{"compound": "ThNCl (thorium nitride chloride)", "space_group": "P4/nmm", "system": "at 300 K", "method": "DFT-r2SCAN", "frequency ω at which the normalized cumulative κL of 100 nm grains reaches 50% [cm⁻¹]": 122, "frequency ω at which the normalized cumulative κL of 100 nm grains reaches 90% [cm⁻¹]": 446}